DFT results

compound, space group, method, perceptual lightness L*, a* value, CIELAB b*, C*
Au6 Cu1 Ga1, I4/mmm, r2SCAN, 85, 10, 14, 17
Pt2 Sb1, C2/m, r2SCAN, 82, 0.00, 4, 4